First-principles data

PBEsol gives ScHfRuFe (space group #216) an incompressibility of 172 GPa. r2SCAN predicts that Lu3TaO7 (space group C2221) has an incompressibility of 160 GPa. r2SCAN gives Cr2TiS4 (space group C2/m) an incompressibility of 83 GPa. r2SCAN predicts that Tb$_2$OS$_2$ (space group #14) has an incompressibility of 98 GPa. r2SCAN+U gives Sr$_3$Mn$_2$O$_6$ (space group #139) an incompressibility of 128 GPa. r2SCAN+rVV10 predicts that ZnAlSbTe (space group #160) has an incompressibility of 54 GPa. r2SCAN predicts that VNiRuPt (space group #47) has an incompressibility of 225 GPa. r2SCAN gives SrAg$_2$RhF$_8$ (space group #10) an incompressibility of 56 GPa. r2SCAN+rVV10 gives CuInTe$_2$ (copper indium ditelluride) (space group #160) an incompressibility of 50 GPa. Measurements on CuInTe2 (chalcopyrite, I-42d) find a bulk modulus of 36 GPa. r2SCAN predicts that Y$_2$Pd$_4$CuGa$_3$ (space group #115) has an incompressibility of 120 GPa. r2SCAN+rVV10 predicts that BaIn2Te4 (space group Cccm) has an incompressibility of 24 GPa. r2SCAN predicts that Y6Ag5Bi (space group Immm) has an incompressibility of 69 GPa. r2SCAN predicts that MgTiCoRh (space group #216) has an incompressibility of 140 GPa. r2SCAN gives Ca2Pd6B (space group Fm-3m) an incompressibility of 125 GPa. r2SCAN gives rock-salt EuS (space group Fm-3m) an incompressibility of 55 GPa. When it is measured, the bulk modulus is 60 GPa. PET-OMAD-S (machine-learned potential) predicts that Zr2Nb2CN3 (space group P4mm) has an incompressibility of 245 GPa. r2SCAN predicts that CoPdN (space group P4/mmm) has an incompressibility of 215 GPa. PBEsol gives RuPd$_5$GeSi$_2$ (space group #38) an incompressibility of 195 GPa. r2SCAN gives SrReO$_4$ (space group #88) an incompressibility of 73 GPa. rVV10 gives P$_2$WO$_8$ (space group #164) an incompressibility of 80 GPa. PBEsol predicts that HfCuAl$_2$ (space group #123) has an incompressibility of 124 GPa. r2SCAN predicts that CaMg14Ti (space group P-6m2) has an incompressibility of 39 GPa. r2SCAN gives Ca4PdAu (space group P4/mmm) an incompressibility of 37 GPa. r2SCAN predicts that NaAuIn2 (space group Cmcm) has an incompressibility of 52 GPa.